Simulation summary

Calculations on calcium magnesium nitride in P$\bar{3}$m1, No. 164 with ensemble Monte Carlo (on r2SCAN's valleys corrected by HSE06) yield a drift velocity of electrons at 300 kV/cm of 1.54 10⁷ cm/s.